amorphous GeSiS (atomic ratio Ge:Si:S = 21:12:67) was studied in r2SCAN+D3 (remark: a learned potential made the glass), where its theoretical bandgap energy with band tails omitted equals 2.487 eV.

amorphous As15S85 was studied in r2SCAN+D3 (remark: a learned potential made the glass), where its theoretical bandgap energy with band tails omitted equals 2.397 eV.

amorphous GeAsTeSe (atomic ratio Ge:As:Te:Se = 32:28:15.2:24.8) was studied in hybrid DFT (HSE06) (remark: a learned potential made the glass), where its theoretical bandgap energy with band tails omitted equals 1.648 eV.

amorphous SiAsSe (atomic ratio Si:As:Se = 7:16:77) was studied in r2SCAN+D3 (remark: a learned potential made the glass), where its theoretical bandgap energy with band tails omitted equals 1.817 eV.